With DFT-r2SCAN, we obtain for CuSi (Immm) an absorption of a small sphere in water (400 to 700 nm) of 17 μm²/μm³ and an absorption of a small sphere in water (700 to 1350 nm) of 5.0 μm²/μm³. Calculations on Rh4Ru (R-3m) with DFT-r2SCAN yield a volume of 13.7 Å³/atom. With r2SCAN + SOC, we obtain for L21 Ni2MnAl an orbital moments (spins along a, Ni) of 0.032 μB and an orbital moments (spins along a, Mn) of 0.011 μB. Calculations on C24H24N10O8Zn (P-1) with r2SCAN+rVV10 shifted to the HSE06 gap yield a calculated onset above band gap of 0.18 eV, an onset of direct absorption at 10 per μm of 3.46 eV, a direct absorption at 589 nm of 0.00 per μm and an efficiency of an ideal solar cell 0.5 μm thick by direct absorption of 1.8 %. Calculations on CaZn3Si2 (C2/m) with DFT-r2SCAN yield a field gradient Vzz (Ca) of -0.55 ×10²¹ V/m², a field gradient's asymmetry (Ca) of 0.70, a quadrupole coupling size (Ca) of 0.544 MHz and a highest NQR line (Ca) of 0.111 MHz. Calculations on Sr on Zr's site in Sr2Zr7O16 (R-3) (site 18f at 0.0 0.37 0.89, in the growth that favours it most) with r2SCAN with HSE06 band edges (remark: further charges may be stable) yield a formation energy with Fermi level at valence band top (charge 0) of 5.30 eV, a formation energy with Fermi level at valence band top (charge -1) of 5.31 eV and a formation energy with Fermi level at valence band top (charge -2) of 6.52 eV. Calculations on Rh2Zn2Al7 (C2/m) with DFT-r2SCAN yield an absorption of a small sphere in water (400 to 700 nm) of 10 μm²/μm³ and an absorption of a small sphere in water (700 to 1350 nm) of 3.4 μm²/μm³. Calculations on FePd6Ga (P4/mmm) with DFT-r2SCAN yield a resistivity times mean free path along worst axis of 12.7 ×10⁻¹⁶ Ω m² and a spin polarisation of current of 41 %.